{"compound": "P₃PaRa₂", "space_group": "C2/m, #12", "method": "r2SCAN+rVV10", "conventional cell volume (Z = 4) [Å³]": 753.1}
{"compound": "CuMn₂O₄", "space_group": "P1̄, #2", "method": "r2SCAN+U", "unit cell volume (7 atoms) [Å³]": 76.02}
{"compound": "Ba₃Bi₄O₁₂", "space_group": "Im3̄m, #229", "method": "DFT-r2SCAN", "volume of the conventional unit cell [Å³]": 626.6, "number of formula units Z": 2}
{"compound": "ordered Ta₀.₅Nb₀.₅SSe", "space_group": "P3m1, #156", "method": "r2SCAN+D3(BJ)", "unit cell volume (6 atoms) [Å³]": 125.2, "volume per atom [Å³]": 20.86}
{"compound": "MnNi₄Pd", "space_group": "P4mm, #99", "method": "MACE-MPA-0 (machine-learned potential)", "unit cell volume (Z = 1) [Å³]": 72.91, "volume per atom [Å³]": 12.15}
{"compound": "TaZnGaAl", "space_group": "I-4m2", "method": "HISS", "unit-cell volume (8 atoms) [Å³]": 123.1}
{"compound": "Co5Ni2Pt5", "space_group": "P4/mmm", "method": "DFT-r2SCAN", "volume of the unit cell (Z = 1) [Å³]": 154.9}
{"compound": "Br₂Ca₃F₄", "space_group": "I4/mmm, #139", "method": "DFT-HSE06", "volume of the unit cell [Å³]": 347.6, "number of formula units Z": 2}